DFT results

With r2SCAN with HSE06 band edges, we obtain for an O vacancy (V_O) in bixbyite La2O3 a spectral width of the emission at T = 300 K (h⁺ capture, initial q = +1) of 0.50 eV.

Calculations on BaNi2Zn (Pmma) with r²SCAN yield an absolute value of eQV_zz/h at the zinc nucleus of 17.9 MHz and a position of the highest-frequency peak in the zinc NQR spectrum of 4.93 MHz.

Calculations on B1 MgO with r2SCAN+D3 yield a ΔH_f of -3.0 eV/atom. Experiment gives it a formation enthalpy of -601.6 kJ/mol, or -3.118 eV/atom (298 K, microcrystal).

With r²SCAN, we obtain for CaPt3Cu2 (#191) a D_calc of 12.32 g cm⁻³, a ⟨d_NN⟩ of 2.650 Å, a cell length a of 5.351 Å, a unit-cell parameter c of 4.090 Å and an average distance from the Ca site to its 18 nearest neighbors of 3.275 Å.

With r²SCAN, we obtain for Y5Rh2Sb (#140) a D(E_F) with spin-orbit interaction of 0.87 per eV per atom.

Calculations on Ca2FeSbO6 (P21/m) with r2SCAN+U yield an elastic constant C46 of -0.7 GPa.

Calculations on MnZrO4 (#13) with r2SCAN+U yield a Néel temperature T_N of 62 K, a T_ord (mean field) of 104 K, a Curie–Weiss θ of -91 K, a bandwidth of the spin-wave dispersion of 19 meV, a fastest spin-wave speed of 6.5 km s⁻¹ and a velocity of the slowest spin waves of 4.0 km s⁻¹.

With r²SCAN, we obtain for a random alloy of Ti0.75Zr0.25 (P63/mmc) an average Ti–Ti nearest-neighbor distance of 2.96 Å, an avg. NN spacing (Ti–Zr) of 3.02 Å and an average Zr–Zr nearest-neighbor distance of 3.11 Å.